Calculated properties

Calculations on rhombohedral Sr2SiGeH12 (#166) with revM06 yield a unit cell volume (hexagonal axes, 48 atoms) of 494.4 Å³.

With DFT (r2SCAN), we obtain for triclinic SrAg(SO4)2 (#2) a unit cell volume (Z = 1) of 151.7 Å³.

With DFT (r2SCAN), we obtain for BaSiF6 (R-3) a unit cell volume (hexagonal axes) of 311.5 Å³ and a number of atoms in the cell of 24.

With DFT (PBEsol), we obtain for monoclinic Cd3Al3Sb3S2O (#8) a unit cell volume (24 atoms) of 602.3 Å³.

With DFT (r2SCAN), we obtain for Ag2BeSiO4 (I-4) a unit cell volume (Z = 2) of 177.6 Å³.

Calculations on orthorhombic Ba2Ag (#62) with r²SCAN+rVV10 yield a unit cell volume (12 atoms) of 542.8 Å³.

Calculations on K3AgMo2O8 (P-3m1) with DFT (r2SCAN) yield a unit cell volume of 240.2 Å³ and a number of atoms in the cell of 14.

Calculations on CoNi3 (I4/mmm) with DFT (r2SCAN) yield a unit cell volume of 169.5 Å³ and a number of formula units Z of 4.

With SG4, we obtain for monoclinic Pd5Ag (#12) a unit cell volume of 178.1 Å³ and a number of formula units Z of 2.

With PET-OMat-S (machine-learned potential), we obtain for cubic HfB a unit cell volume of 112.5 Å³ and a number of formula units Z of 4.

With HSE12s, we obtain for tetragonal CaAuZn2Ge (#107) a unit cell volume of 198.5 Å³, a number of atoms in the cell of 10 and a volume per atom of 19.85 Å³.

With CHGNet 0.3.0 (machine-learned potential), we obtain for rhombohedral Pt4CoCu3O8 (#166) a unit cell volume (hexagonal axes, Z = 3) of 542.1 Å³ and a volume per atom of 11.29 Å³.